First-principles data

Q: What does r²SCAN give for trigonal KNaPtF6 [P312]?
A: The volume of the conventional unit cell is 152.8 Å³ and the number of atoms in the cell is 9.

Q: What does GGA-PBEsol give for tetragonal CuInSn2 [P4/mmm]?
A: The volume of the conventional unit cell (4 atoms) is 88.28 Å³ and the volume per atom is 22.07 Å³.

Q: What does SevenNet-l3i5 (machine-learned potential) give for CdHgSe2 [P3m1]?
A: The volume of the conventional unit cell is 121.7 Å³ and the number of atoms in the cell is 4.

Task: estimate the r2SCAN+rVV10 result for Co3FeSe8 [P2/m].
Answer: volume of the conventional unit cell (Z = 1) 203.4 Å³

Task: estimate the MACE-MPA-0 (machine-learned potential) result for tetragonal Sr2AlTaO6 [P4/mmm].
Answer: volume of the conventional unit cell 124.5 Å³ and number of atoms in the cell 10

Task: estimate the GGA-PBE result for trigonal InGa2PAs2 [P3m1].
Answer: volume of the conventional unit cell (Z = 1) 148.0 Å³

Q: What does GGA-PBE give for Tl3SbO3 [R3m]?
A: The volume of the conventional unit cell (hexagonal axes, 21 atoms) is 494.2 Å³.

Q: What does r²SCAN give for cubic Tm2O3 [Ia-3]?
A: The volume of the conventional unit cell (80 atoms) is 1120 Å³.